Calculated properties

[rVV10] AuF2 (Cmce), sheet, 1 layer: density of states within about 0.2 eV of the Fermi energy = 0.697 states/eV per atom
[r²SCAN] Ti4Rb2H3F21 (P-1): shear modulus = 6.7 GPa, Young's modulus (Y) = 17.0 GPa, Poisson's ratio = 0.27, calculated density = 2.84 g/cm3, K = 11.1 GPa, elastic anisotropy index Aᵁ = 2.7